Task: estimate the BEEF-vdW result for Ba3PtO4 [I4/mmm, no. 139] (+1% (001) biaxial strain).
Answer: lowest zone-centre optic mode frequency (negative when imaginary) 34.78 1/cm

Task: estimate the r2SCAN meta-GGA result for ZrZnGa2 [P4/mmm, no. 123] (pressure: 1.5 GPa).
Answer: lowest zone-centre optic mode frequency (negative when imaginary) 122.5 1/cm